DFT results

half-Heusler TiFeSb by r²SCAN+DMFT at 600 K with a fixed double counting → magnetic-ion character at the poorer band edge in DMFT, set to 0 if gapless or if a wide band determines the gap 0.00 %
monoclinic yttria, La(Y), site 4i at 0.14 0 0.49 by r²SCAN with HSE06 band edges → emission linewidth at 300 K for electron capture by the +1 charge state 0.67 eV
PKU-5 (Al4B6O15), interstitial O by r²SCAN with HSE06 band edges → ZPL energy for electron capture by the -1 charge state 4.23 eV, lattice reorganization energy λ (e⁻ capture, initial q = -1) 1.61 eV, average vibrational quantum for electron capture by a centre of charge -1 114 meV, Huang–Rhys factor (lower bound) for electron capture in the -1 charge state 14.2, classical activation energy for non-radiative electron capture by a centre of charge -1 1.07 eV, Eem (radiative e⁻ capture, initial charge -1) 2.62 eV
Sr4BiPO (I4mm), at 300 K by r²SCAN+rVV10 → 100 × F_cubic/F_harmonic at classical thermal displacements 17, percentage share of four-phonon interactions in the scattering of heat-conducting phonons 21, off-diagonal contribution to lattice thermal conductivity in percent 10
CrVO4-type indium phosphate by r2SCAN meta-GGA → oxygen 2p occupation number per atom 5.0, barycentre of the filled part of the O 2p band referenced to the valence band edge Ev -2.95 eV
InSnBi2 (P4/mmm) by r²SCAN+rVV10 → volume-normalised absorption cross-section of a small spherical particle in water over 400–700 nm 6.4 μm²/μm³, volume-normalised absorption cross-section of a small spherical particle in water over 700–1350 nm 1.8 μm²/μm³
In4P6N12S (Cm) by r2SCAN meta-GGA → main Raman peak position 95 cm^-1, percent area of the most intense Raman band 23, differential Raman cross section per unit volume of the strongest line 1600 ×10⁻⁹ per cm per sr, spectrally integrated Raman efficiency (all bands) 7100 ×10⁻⁹ per cm per sr, mean ε∞ 5.52
KCuInCl6 (C2, No. 5) by r²SCAN+U+rVV10 → energy above the hull (EAH) 23 meV per atom, mass density 2.96 g/cm3
Cs2Sn2O3 (R-3m, No. 166), V(Sn)×, 28-atom cell, from the pure elements by r²SCAN+rVV10 → defect formation energy 4.45 eV
stannite Cu2ZnSiTe4 (I-42m, No. 121) by r2SCAN meta-GGA → compression modulus 57 GPa
LiMgTeI (R3m, No. 160) by DFT (PBEsol) → lowest zone-center optical phonon frequency (negative if imaginary) 32.39 cm^-1, κl,avg (300 K) 3.035 W/(m·K), κph(300 K) perpendicular to the c axis 3.388 W/(m·K), lattice thermal conductivity κL along c at 300 K 2.329 W/(m·K), Tr(κL)/3 at 300 K with zero isotopic mass variance 3.059 W/(m·K)
C4H6Cl10Ge4 (P-1, No. 2) by vdW-DF-C09 → mh* (harmonic average over directions) 1.786 m₀
Rb3Tl4InI8 (R-3m, No. 166) by r²SCAN+rVV10 → calculated band gap 2.43 eV
SrAu5 (F-43m, No. 216) by vdW-DF3-opt1 → heat of formation -0.44 eV/atom
Sr2Rh2Sn (C2/c, No. 15) by r2SCAN meta-GGA (remark: metallic, and in good metals electrons carry most of the heat) → bulk/shear modulus ratio 2.29, longitudinal acoustic velocity 3.95 km s⁻¹, transverse elastic wave velocity vt 2.08 km s⁻¹, average speed of sound 2.32 km s⁻¹, Debye temperature TD 238 K, κL,min 0.53 W/(m·K)
Bi3O4Cl (C2/c, No. 15), on the r2SCAN structure by r²SCANh → calculated band gap 3.64 eV [experimental value: optical gap 2.79 eV (powder, indirect)]
Ag2GeTe2S (Cmc21), F on Te's site, in the growth that favours it most by r²SCAN+rVV10 with HSE06 band edges → charge-state +1 formation energy (EF at the VB maximum) 0.71 eV, charge-state 0 formation energy (EF at the VB maximum) 1.19 eV, charge-state -1 formation energy (EF at the VB maximum) 1.28 eV
SrAg2Te2 (P-3m1) by HISS → lowest zone-center optical phonon frequency (negative if imaginary) 38.39 cm^-1
Cs2NaMoCl6 double perovskite (Fm-3m, No. 225) by r²SCAN+U+rVV10 → mean Mo spin magnetic moment including the spin polarization it induces 3 μB
YbFe4Ge2 (P42/mnm, No. 136) by r2SCAN meta-GGA → ytterbium 5d occupation number per atom 2.3, occupied Yb 5d band centre relative to EF -3.42 eV, ytterbium 4f occupation number per atom 13.6, occupied Yb 4f band centre relative to EF -0.39 eV, iron 3d occupation number per atom 6.7, occupied Fe 3d band centre relative to EF -2.75 eV
ZnHgTe2 (P3m1, No. 156), +3% biaxial strain in the (11-20) plane by SevenNet-l3i5 (machine-learned potential) → strain energy 11.45 meV per atom, mean biaxial stress (tension positive) 1.838 GPa
Ba2(HF2)(PF6)F2 (P-1, No. 2) by r²SCAN shifted to the HSE06 gap → photon energy at which the direct absorption coefficient reaches 1 μm⁻¹ 8.77 eV, calculated absorption onset energy minus bandgap 0.39 eV, photon energy at which the direct absorption coefficient reaches 10 μm⁻¹ 10.36 eV, α at 589 nm (direct transitions only) 0.00 per μm, ideal solar cell efficiency for a 0.5 μm thick absorber with direct absorption only 0.0 %
Sr3Th3PuN8 (R-3m, No. 166) by r2SCAN meta-GGA → CBM effective mass 6.20 m₀
Mg5Se4S (Immm, No. 71), V(Mg)×, site 2a at 0 0 0, Mg-rich by r2SCAN meta-GGA → formation energy before relaxation 5.27 eV, total moment difference (final − initial) 0.0 μB